DFT results

* CuPdCl4 [P21/c]: r²SCAN+rVV10 (remark: the magnetic order is undecided) total magnetic moment 1.00 μB/formula unit
* B2Ge2O7 [C2]: r2SCAN net moment per formula unit 0.00 μB
* AuHoMg [P-62m]: r2SCAN (remark: 4f moments left out) total spin moment 0.00 μB/formula unit
* rhombohedral BiFeO3 [R3c]: PBEsol net magnetic moment 0.00 μB/formula unit
* Cl6Cs2KRh [Fm-3m]: r²SCAN+rVV10 total spin moment 0.00 μB per formula unit
* AgBa2O6Ta [Fm-3m]: r2SCAN net magnetic moment per f.u. 0.00 μ_B
* RbZnMoF6 [Imma]: r²SCAN+U net moment per formula unit 3.00 μB
* FeRh2U [P4/mmm]: r2SCAN net magnetic moment 1.49 μB per formula unit
* Pt8Sn [I4/mmm]: r2SCAN total spin moment 0.00 μB per formula unit
* C15 Mg2Th: r2SCAN net magnetic moment 0.00 μB per formula unit
* FeSi [Fm-3m]: PBEsol (remark: not the ground state) net magnetic moment per f.u. 1.18 μ_B
* Y2Ir3Si5 [Ibam]: r2SCAN magnetic moment 0.00 μB/formula unit
* Cu2ScSi2 [I4/mmm]: r²SCAN+rVV10 magnetic moment 0.00 μB/formula unit
* TiTlV2W4 [I4/mmm]: r2SCAN total magnetic moment 0.00 μB per formula unit
* Zn(HF)F2·H2O [Cmc21]: HSE06+D3 net moment 0.00 μB/formula unit
* Sc3InS6 [R3]: r2SCAN total magnetic moment 0.00 μB per formula unit
* Au2MoNb2Re [P4mm]: r2SCAN total magnetic moment 0.00 μB/formula unit
* CrKO2 [R-3m]: r²SCAN+U+rVV10 magnetic moment 0.00 μB/formula unit
* F2Mn [P-3m1]: r²SCAN+rVV10 magnetic moment 0.00 μB/formula unit
* Ge2SbSn [C2/m]: r²SCAN+rVV10 total magnetic moment 0.00 μB per formula unit
* Ge3P16Si4TiZn8 [I-4]: r²SCANh magnetic moment 0.00 μB/formula unit
* Cs2SnTe3 [C2/m]: HSE06+D3 magnetic moment 0.00 μB per formula unit
* FeMn4 [I4/m]: rMS-RPBEl (remark: other calculations of this phase find no net moment) net moment 5.64 μB/formula unit
* Sr3LaAl8 [Pmma]: BEEF-vdW total spin moment per formula unit 0.00 μB